DFT results

- Li₄Ge₄TaNb₃O₂₀ (space group Pm): DFT-PBE cell volume V (32 atoms) 404.2 Å³
- ScSbSe2Te (space group R3m): PET-OMAD-S+D3(BJ) (machine-learned potential) cell volume V (hexagonal axes) 369.3 Å³, number of formula units Z 3, volume per atom 24.62 Å³
- Ge₂SSe (space group Pmn2₁): rev-vdW-DF2 cell volume V 178.4 Å³, number of formula units Z 2
- AgAu₅I₆ (space group C2/m): HSE06+D3 cell volume V (24 atoms) 750.5 Å³